Computed values

Formula  Symmetry  Theory  Result
LiPt2Be  Fm-3m  DFT (PBEsol)  unit cell volume 183.4 Å³; number of formula units Z 4
ThPdSn  F-43m, cubic  r2SCAN meta-GGA  cell volume 311.5 Å³; number of formula units Z 4
AlTlBiAsTe4  P2/m, monoclinic  DFT-LDA  volume of the unit cell 230.0 Å³; number of atoms in the cell 8
SrAuSi3  Fmm2, orthorhombic  HSE06 hybrid DFT  conventional cell volume 387.1 Å³; number of atoms in the cell 20
La3MgAlS7  P63  r2SCAN meta-GGA  conventional cell volume 556.6 Å³; number of atoms in the cell 24
ScTi2Co3  P4/mmm, tetragonal  MACE-MPA-0 (machine-learned potential)  cell volume 83.27 Å³; number of formula units Z 1
MgHg2ZnTe4  Cm, monoclinic  r2SCAN meta-GGA  cell volume V (16 atoms) 533.5 Å³; volume per atom 33.35 Å³
Cs2NbO3Cl  P4mm, tetragonal  r2SCAN+rVV10  unit cell volume (Z = 1) 153.7 Å³; volume per atom 21.96 Å³